Simulation summary

compound & space group & functional & ε_2 at 3 eV excluding the intraband (Drude) term & ε_2 at 5 eV excluding the intraband (Drude) term \\
\hline
orthorhombic PtCu₃Au₂ & Cmmm & DFT (r2SCAN) & 9.3 & 5.4 \\
orthorhombic CeNi₅B₂ & Immm & DFT (r2SCAN) & 14 & 5.9 \\